First-principles data

## LaSc3Si3 (lanthanum scandium silicide) [Cc]
r2SCAN results
unit cell volume (140 atoms): 2964 Å³

## W2CoBe2 [Immm]
r2SCAN results
conventional cell volume: 110.5 Å³
number of atoms in the cell: 10

## MnCo [P-6m2]
PET-OMat-S (machine-learned potential) results
volume of the unit cell: 20.75 Å³
number of formula units Z: 1
volume per atom: 10.38 Å³

## Cu2CdSiTe2S2 [Fmm2]
MACE-MPA-0+D3(BJ) (machine-learned potential) results
unit cell volume (Z = 4): 736.1 Å³
volume per atom: 23.00 Å³